## Zr2Ag (I4/mmm)
r²SCAN results
unit cell volume: 127.8 Å³
number of atoms in the cell: 6

## LiAcOS (P4/nmm)
r²SCAN results
cell volume V (8 atoms): 151.9 Å³

## SrCa₃CrO₆ (C2/c)
PBE+U results
unit cell volume (44 atoms): 594.9 Å³

## Ni3PdAl4Pb4 (P-43m)
EAM (force field) results
unit cell volume (12 atoms): 267.3 Å³

## K₇Li₄Ca₄Au₄ (I4/mmm)
r²SCAN results
cell volume V: 1495 Å³
number of atoms in the cell: 38
volume per atom: 39.33 Å³

## Na₂CaWF₈ (Pmmm)
r2SCAN+U results
volume of the conventional unit cell (12 atoms): 149.5 Å³
volume per atom: 12.46 Å³

## Ca2FeAlAsO3 (P4/nmm)
r²SCAN results
unit-cell volume (16 atoms): 213.8 Å³

## Al₄InGaP₄As₂ (Cm)
r²SCAN results
unit cell volume: 528.8 Å³
number of atoms in the cell: 24

## MgCuSn (F4̄3m)
GGA-PBE results
conventional cell volume (12 atoms): 243.9 Å³

## rocksalt NbN
rev-vdW-DF2 results
cell volume V (8 atoms): 85.78 Å³

## AlVO₄ (P3₁21)
r2SCAN+D4 results
cell volume (18 atoms): 267.7 Å³

## Hf₄CO₂N (P4/mmm)
MACE-MPA-0 (machine-learned potential) results
volume of the conventional unit cell (Z = 2): 190.0 Å³